Ti on Ta's site in BiTaO4 (Pnna) was studied in r2SCAN with HSE06 band edges (remark: further charges may be stable), where its unpaired electrons (charge +2) equals 1 and its unpaired electrons (charge -1) equals 0.00.
A vacant P site (Va$_{P}$) in CdSiAsP (Cc, monoclinic) was studied in r2SCAN with HSE06 band edges (remark: further charges may be stable), where its unpaired electrons (charge +3) equals 0.00, its unpaired electrons (charge +1) equals 0.00, its unpaired electrons (charge 0) equals 1, its unpaired electrons (charge -1) equals 0.00 and its unpaired electrons (charge -2) equals 1.
Within r2SCAN+rVV10 with HSE06 band edges, In substituting for Cd (In$_{Cd}$) in AgCd$_{2}$AlTe$_{4}$ (I$\bar{4}$2m, tetragonal) is found to have a unpaired electrons (charge +1) of 0.00, a unpaired electrons (charge 0) of 1 and a unpaired electrons (charge -1) of 0.00.
Li on Sr's site in SrB2S4 (P21/c) was studied in r2SCAN with HSE06 band edges (remark: further charges may be stable), where its unpaired electrons (charge 0) equals 1 and its unpaired electrons (charge -1) equals 0.00.
As on Se's site in CsGaSe3 (P21/c) (site 4e at 0.05 0.68 0.86) was studied in r2SCAN+rVV10 with HSE06 band edges, where its unpaired electrons (charge +1) equals 0.00, its unpaired electrons (charge 0) equals 1 and its unpaired electrons (charge -1) equals 0.00.
Ag vacancy in Ag2SiO3 (P212121) (site 4a at 0.02 0.09 0.28) was studied in r2SCAN with HSE06 band edges (remark: further charges may be stable), where its unpaired electrons (charge 0) equals 1 and its unpaired electrons (charge -1) equals 0.00.
A vacant P site (Va$_{P}$) in SrCaZnP$_{2}$ (Cmc2$_{1}$, orthorhombic) (site 4a: 0 0.42 0.8) was studied in r2SCAN with HSE06 band edges (remark: further charges may be stable), where its unpaired electrons (charge +2) equals 1 and its unpaired electrons (charge +1) equals 0.00.
Within r2SCAN with HSE06 band edges, a vacant Al site (Va$_{Al}$) in Cu$_{2}$AlBS$_{4}$ (I$\bar{4}$, tetragonal) is found to have a unpaired electrons (charge +2) of 1, a unpaired electrons (charge +1) of 0.00, a unpaired electrons (charge -1) of 0.00, a unpaired electrons (charge -2) of 1 and a unpaired electrons (charge -3) of 0.00.